Simulation summary

When HgZn2S2Te (space group P3m1) is calculated with Stillinger-Weber (force field), the K0 is 85 GPa.
When Sc5Ta3N10 (space group C2/m) is calculated with r²SCAN, the K0 is 198 GPa.
When RuSn2 (space group Cmce) is calculated with r²SCAN, the K0 is 111 GPa.
We ran MACE-MPA-0+D3(BJ) (machine-learned potential) on wolframite-type gallium tantalate and found that its K0 is 193 GPa.
We ran r²SCAN+U on SrV6O11 (space group P21/m) and found that its K0 is 195 GPa.
We ran r²SCAN on Bi2MoO6 (space group Pbca) and found that its K0 is 50 GPa.
When C4H4O3N2 (space group P212121) is calculated with r²SCAN+rVV10, the K0 is 15 GPa.
We ran r²SCAN+rVV10 on alpha-magnesium sesquicarbide and found that its K0 is 98 GPa. In the lab, Mg2C3 (β, monoclinic, C2/m) shows a bulk modulus of 103 GPa.
When Zr3Fe5Co3Al (space group R3m) is calculated with r²SCAN, the K0 is 139 GPa.
We ran r²SCAN on Ti3PtAl2C (space group Fd-3m) and found that its K0 is 180 GPa.
When Ba4AuO (space group P21/m) is calculated with r²SCAN, the K0 is 15 GPa.
We ran r²SCAN on Ba3Si4 (space group P42/mnm) and found that its K0 is 36 GPa.
We ran PBEsol on Ca2PtP (space group Amm2) and found that its K0 is 63 GPa.
When HgC4N2H4Br2 (space group Imma) is calculated with r²SCAN+rVV10, the K0 is 17 GPa.
When YIr2Zn4 (space group P42/mnm) is calculated with r²SCAN, the K0 is 127 GPa.
We ran r²SCAN+rVV10 on barium zirconium selenide (BaZrSe3) (space group Pnma) and found that its K0 is 50 GPa.
We ran r²SCAN on Sm5Ga3 (space group P4/ncc) and found that its K0 is 54 GPa.
When RbAuF6 (space group R-3m) is calculated with optPBE-vdW, the K0 is 22 GPa.
We ran r²SCAN on Cs2CaH4 (space group I4/mmm) and found that its K0 is 16 GPa.
When K2Sn2PSb (space group P3m1) is calculated with PBEsol, the K0 is 26 GPa.
When ScAgO2 (space group P63/mmc) (on the lattice of LuAgO2) is calculated with PBEsol, the K0 is 79 GPa.
When Rb2Lu2Ti3O10 (space group Pc) is calculated with r²SCAN, the K0 is 89 GPa.
We ran r²SCAN+rVV10 on La5SbP4 (space group C2/m) and found that its K0 is 72 GPa.
We ran r²SCAN on Hf2AuSb3 (space group P-4m2) and found that its K0 is 107 GPa.
We ran r²SCAN on magnesium silicofluoride (MgSiF6) (space group R-3) and found that its K0 is 32 GPa.
When Sr2Mg2ZnAu3Al4 (space group Cm) is calculated with SevenNet-l3i5 (machine-learned potential), the K0 is 54 GPa.
We ran PBEsol on MgIrZn2 (space group P4/mmm) and found that its K0 is 135 GPa.
When Sc4AsP2S (space group P2/m) is calculated with r²SCAN, the K0 is 100 GPa.
When Mn2GaC MAX phase (space group P63/mmc) is calculated with PET-OMat-S (machine-learned potential), the K0 is 156 GPa.
When dhcp lanthanum is calculated with revPBE+D3, the K0 is 26 GPa. When it is measured, the bulk modulus is 24.3 GPa (298 K, isothermal).
When Al6P5As (space group P-4m2) is calculated with SOGGA11, the K0 is 87 GPa.
When YScMg2Ag4 (space group R-3m) is calculated with r²SCAN, the K0 is 75 GPa.